First-principles data

Al5Cu2NiRh2 [Cm]; PBEsol; conventional cell volume 278.1 Å³; number of formula units Z 2
AlIn3 [R-3m]; r2SCAN; unit cell volume (hexagonal axes) 287.5 Å³; number of formula units Z 3
ScGaLa2O6 [P4/mmm]; PBE; unit cell volume 128.1 Å³; number of atoms in the cell 10
YAsP4 [P2_1/m]; r2SCAN; volume of the conventional unit cell (12 atoms) 253.4 Å³
GaRh4V3 [P2_1]; r2SCAN; conventional cell volume (16 atoms) 217.6 Å³
TiSnPb2O6 [P2_1/c]; PET-OMAD-S (machine-learned potential); volume of the unit cell (20 atoms) 254.3 Å³
RaSiO3 [P-1]; r2SCAN; cell volume 509.4 Å³; number of atoms in the cell 30
LiOH [P4/nmm]; r2SCAN; unit cell volume 52.74 Å³; number of formula units Z 2; volume per atom 8.790 Å³
Ti2NbTaC2 [P3m1]; r2SCAN; unit cell volume 80.82 Å³; number of formula units Z 1; volume per atom 13.47 Å³
Cr2TaS6 [P-31m]; r²SCAN+D3(BJ); unit cell volume 167.8 Å³; number of formula units Z 1
PtZnMgO4 [Imma]; r2SCAN; unit cell volume 307.4 Å³; number of formula units Z 4; volume per atom 10.98 Å³
SbI3Cl6 [C2/m]; HSEsol; volume of the conventional unit cell 1647 Å³; number of atoms in the cell 40
GaCo2Sr2C [Immm]; r2SCAN; cell volume V (Z = 2) 239.5 Å³
LaFeO3 [Pm-3m]; LDA; conventional cell volume 53.47 Å³; number of atoms in the cell 5
Bi2Sn3 [Pn-3m]; PET-MAD-S 1.6 (machine-learned potential); volume of the unit cell 383.9 Å³; number of formula units Z 2
InCuAgIr [Pmmm]; PET-MAD-S 1.6 (machine-learned potential); volume of the conventional unit cell (Z = 1) 62.21 Å³
ZnBaSiS4 [Fdd2]; r²SCAN+rVV10; cell volume (Z = 32) 5495 Å³
Ga4AlAs3Sb2 [R3m]; HISS; volume of the unit cell (hexagonal axes, 30 atoms) 743.4 Å³; volume per atom 24.78 Å³
Ta6FeAl2 [P-62m]; SOGGA; conventional cell volume (9 atoms) 146.9 Å³; volume per atom 16.33 Å³
Zn5PbS3Se3 [P3m1]; PBE; unit cell volume (12 atoms) 287.9 Å³
CdPbSSe [Pmm2]; WC; volume of the conventional unit cell (4 atoms) 102.1 Å³
Sn6Mn6Sc [P6/mmm]; r2SCAN; unit-cell volume 243.5 Å³; number of formula units Z 1
Au2O3 [Fdd2]; PBEsol; volume of the conventional unit cell 526.8 Å³; number of atoms in the cell 40
ScPbO3 [Pm-3m]; MACE-MPA-0 (machine-learned potential); unit cell volume 70.77 Å³; number of atoms in the cell 5